Computed values

crystal; symmetry; method; result
orthorhombic CaLaGa2; Amm2; r2SCAN meta-GGA; "energy above the convex hull 22 meV/atom; energy of cohesion 3.54 eV atom⁻¹; electronic density of states at the Fermi level N(EF) 0.69 per eV per atom; band-structure Sommerfeld coefficient γ_band 6.52 mJ/(mol K²); ρ_calc 4.85 g cm⁻³"
tetragonal Sc2Ir4GaAl; P4/mmm; r2SCAN meta-GGA; "energy above the convex hull 0.0 meV/atom; energy of cohesion 6.36 eV atom⁻¹; electronic density of states at the Fermi level N(EF) 0.07 per eV per atom; band-structure Sommerfeld coefficient γ_band 1.36 mJ/(mol K²); ρ_calc 13.27 g cm⁻³; DFT+SOC formation energy -0.959 eV atom⁻¹"
ZrNbAu2Ge4; P4mm; r2SCAN meta-GGA; "energy above the convex hull 109 meV/atom; energy of cohesion 4.60 eV atom⁻¹; electronic density of states at the Fermi level N(EF) 0.25 per eV per atom; band-structure Sommerfeld coefficient γ_band 4.80 mJ/(mol K²); ρ_calc 10.26 g cm⁻³; DFT+SOC formation energy -0.293 eV atom⁻¹"
orthorhombic Hf2Co3Si4; Cmce; r2SCAN meta-GGA; "energy above the convex hull 4 meV/atom; energy of cohesion 5.76 eV atom⁻¹; electronic density of states at the Fermi level N(EF) 0.45 per eV per atom; band-structure Sommerfeld coefficient γ_band 9.54 mJ/(mol K²); ρ_calc 9.15 g cm⁻³; DFT+SOC formation energy -0.696 eV atom⁻¹"
tetragonal CaIrAuGa2; P4/nmm; r2SCAN meta-GGA; "energy above the convex hull 44 meV/atom; energy of cohesion 4.29 eV atom⁻¹; electronic density of states at the Fermi level N(EF) 0.44 per eV per atom; band-structure Sommerfeld coefficient γ_band 5.25 mJ/(mol K²); ρ_calc 9.79 g cm⁻³; DFT+SOC formation energy -0.619 eV atom⁻¹"
orthorhombic KPtUS3; Cmcm; r2SCAN meta-GGA; "energy above the convex hull 51 meV/atom; energy of cohesion 4.86 eV atom⁻¹; electronic density of states at the Fermi level N(EF) 0.43 per eV per atom; band-structure Sommerfeld coefficient γ_band 6.06 mJ/(mol K²); ρ_calc 6.66 g cm⁻³; DFT+SOC formation energy -1.384 eV atom⁻¹"
CrFe8; I4/mmm; r2SCAN meta-GGA; "energy above the convex hull 20 meV/atom; energy of cohesion 4.51 eV atom⁻¹; electronic density of states at the Fermi level N(EF) 0.38 per eV per atom; band-structure Sommerfeld coefficient γ_band 8.10 mJ/(mol K²); ρ_calc 7.83 g cm⁻³"
monoclinic BaSrPt; C2/m; r2SCAN+rVV10; "energy above the convex hull 32 meV/atom; energy of cohesion 4.07 eV atom⁻¹; electronic density of states at the Fermi level N(EF) 0.37 per eV per atom; band-structure Sommerfeld coefficient γ_band 2.64 mJ/(mol K²); ρ_calc 5.63 g cm⁻³; DFT+SOC formation energy -0.587 eV atom⁻¹"
orthorhombic CsHgAmSe3; Cmcm; r2SCAN+rVV10; "energy above the convex hull 0.0 meV/atom; energy of cohesion 3.34 eV atom⁻¹; electronic density of states at the Fermi level N(EF) 0.41 per eV per atom; band-structure Sommerfeld coefficient γ_band 5.82 mJ/(mol K²); ρ_calc 7.11 g cm⁻³; DFT+SOC formation energy -1.322 eV atom⁻¹"
monoclinic Ba2InGa2As4; C2/m; r2SCAN+rVV10; "energy above the convex hull 107 meV/atom; energy of cohesion 3.58 eV atom⁻¹; electronic density of states at the Fermi level N(EF) 0.25 per eV per atom; band-structure Sommerfeld coefficient γ_band 5.31 mJ/(mol K²); ρ_calc 5.82 g cm⁻³"
monoclinic Sr3Cu2Ga4; C2/m; r2SCAN meta-GGA; "energy above the convex hull 54 meV/atom; energy of cohesion 3.11 eV atom⁻¹; electronic density of states at the Fermi level N(EF) 0.47 per eV per atom; band-structure Sommerfeld coefficient γ_band 9.90 mJ/(mol K²); ρ_calc 5.19 g cm⁻³"
orthorhombic EuNi5P3; Cmcm; r2SCAN meta-GGA; "energy above the convex hull 0.0 meV/atom; energy of cohesion 4.77 eV atom⁻¹; electronic density of states at the Fermi level N(EF) 0.54 per eV per atom; band-structure Sommerfeld coefficient γ_band 11.43 mJ/(mol K²); ρ_calc 7.55 g cm⁻³"
Zr4ZnGa; P4/mcc; r2SCAN meta-GGA; "energy above the convex hull 20 meV/atom; energy of cohesion 4.86 eV atom⁻¹; electronic density of states at the Fermi level N(EF) 0.99 per eV per atom; band-structure Sommerfeld coefficient γ_band 14.04 mJ/(mol K²); ρ_calc 6.84 g cm⁻³"
tetragonal Co2NiIr; I-4m2; r2SCAN meta-GGA; "energy above the convex hull 13 meV/atom; energy of cohesion 5.31 eV atom⁻¹; electronic density of states at the Fermi level N(EF) 0.68 per eV per atom; band-structure Sommerfeld coefficient γ_band 6.40 mJ/(mol K²); ρ_calc 12.93 g cm⁻³; DFT+SOC formation energy -0.009 eV atom⁻¹"
orthorhombic ScAu6Zn5; Cmmm; r2SCAN meta-GGA; "energy above the convex hull 41 meV/atom; energy of cohesion 3.00 eV atom⁻¹; electronic density of states at the Fermi level N(EF) 0.30 per eV per atom; band-structure Sommerfeld coefficient γ_band 8.4 mJ/(mol K²); ρ_calc 13.23 g cm⁻³; DFT+SOC formation energy -0.353 eV atom⁻¹"
Ta9W; P21/m; r2SCAN meta-GGA; "energy above the convex hull 10 meV/atom; energy of cohesion 7.98 eV atom⁻¹; electronic density of states at the Fermi level N(EF) 1.10 per eV per atom; band-structure Sommerfeld coefficient γ_band 25.8 mJ/(mol K²); ρ_calc 16.9 g cm⁻³; DFT+SOC formation energy -0.020 eV atom⁻¹"